crystal	space group	method	conventional cell volume (48 atoms) [Å³]
TaV3Co4Ge4	Cm	DFT-PBEsol	612.7